Calculated properties

When rhombohedral Cs₂Sr(TeO₃)₂ (R-3m) is calculated with DFT-r2SCAN, the calculated energy band gap is 4.03 eV.

We ran DFT-HSE06 on tetragonal AgInGeS₄ (I-4) and found that its calculated minimum direct band gap is 2.13 eV.